Formula  Space group  Theory  Remark  Result
W4MoO12  P1, no. 1  r2SCAN+U  -  net magnetic moment per formula unit 0.00 μB
Al2CO  R-3m  DFT-r2SCAN  -  total spin moment 0.00 μB per formula unit
RhTiS3  P2_1/c, no. 14  r2SCAN+rVV10  -  net moment per formula unit 0.00 μB
Ba2Ni3Pd12Ag2  R-3m  DFT-r2SCAN  -  total magnetic moment per formula unit 4.74 μB
Ca2SiSe4  Pnma  r2SCANh  -  net moment 0.00 μB per formula unit
KTl2CeCl6  P2_1/c, no. 14  r2SCAN+U  -  total spin moment per formula unit 1.0 μB
NaSr6Ni8Ir2Zn3Si2  P2_1/m, no. 11  r2SCAN+rVV10  -  total spin moment per formula unit 0.00 μB
Pd8Mn  I4/mmm, no. 139  r2SCAN+rVV10  -  magnetic moment 6.83 μB per formula unit
VFeP2  Pmn21  DFT-r2SCAN  -  total magnetic moment 2.90 μB/formula unit
MnVF5  C2/m, no. 12  r2SCAN+U  -  total magnetic moment 0.00 μB/formula unit
Ir3Ge7  Im-3m, no. 229  DFT-r2SCAN  -  net magnetic moment 0.00 μB/formula unit
hexagonal iron telluride  P6_3/mmc, no. 194  DFT-PBEsol  other calculations of this phase find no net moment  net magnetic moment per formula unit 1.46 μB